{"formula": "tetragonal Ca₂Ni₄SnAs₃", "sg": "P-4m2, No. 115", "xc": "DFT-r2SCAN", "real part of the dielectric constant at a wavelength of 633 nm": -3.1, "ε_2 at 633 nm": 9.7}
{"formula": "orthorhombic nickel indium sulfide", "sg": "Imma, No. 74", "xc": "DFT-r2SCAN", "net magnetic moment μ [μ_B/atom]": 0.00}
{"formula": "rhombohedral In₂BiTe (10-14) surface", "sg": "R-3m, No. 166", "xc": "r2SCAN+rVV10", "work function [eV]": 4.35}
{"formula": "Tl2Zr3OF12", "sg": "R-3m", "case": "at 300 K", "xc": "DFT-r2SCAN", "50% thermal conductivity accumulation frequency [cm-1]": 88, "90% thermal conductivity accumulation frequency [cm-1]": 355}
{"formula": "Ni(110) on a hexagonal MoTe₂(0001) substrate", "xc": "r2SCAN+rVV10", "remark": "this method failed a lab check: work of separation", "work of separation per unit area [J m⁻²]": 1.39}
{"formula": "tetragonal germanium disulfide", "sg": "I-42d, No. 122", "xc": "GW (G0W0 from r2SCAN)", "calculated bandgap energy [eV]": 4.25, "measured": "GeS2 (phase not stated): band gap = 3.4 eV"}
{"formula": "orthorhombic Dy₂ZrS₅", "sg": "Pnma, No. 62", "xc": "DFT-r2SCAN", "elastic constant C44 [GPa]": 53.1, "elastic constant C55 [GPa]": 52.7, "elastic constant C66 [GPa]": 49.8}
{"formula": "monoclinic C₂H₆Br₂SSe", "sg": "P2₁/c, No. 14", "xc": "r2SCAN+rVV10", "mean C Bader volume [Å³]": 10.6, "mean H Bader volume [Å³]": 5.9, "mean Se Bader volume [Å³]": 25.8, "mean S Bader volume [Å³]": 19.6, "mean Br Bader volume [Å³]": 37.6}
{"formula": "rhombohedral CuMnS₂", "sg": "R3m, No. 160", "xc": "r2SCAN + SOC", "anisotropy constant K [MJ/m³]": 0.12}
{"formula": "3R-tantalum diselenide", "sg": "R3m, No. 160", "xc": "r2SCAN+rVV10", "energy offset ΔE to the next same-spin valence band [eV]": 0.13}
{"formula": "orthorhombic Ba₇In₂P₂", "sg": "Cmmm, No. 65", "xc": "DFT-r2SCAN", "N_5d(E_F) of Ba in states/(eV·Ba atom)": 0.49, "N_5s(E_F) of In in states/(eV·In atom)": 0.015, "N_5p(E_F) of In in states/(eV·In atom)": 0.61, "N_3p(E_F) of P in states/(eV·P atom)": 0.089}
{"formula": "IrSbAs", "sg": "P21/c", "case": "(001) surface, 14.7 Å film", "xc": "PET-MAD-S 1.6+D3(BJ) (machine-learned potential)", "surface energy γ [J m⁻²]": 1.52}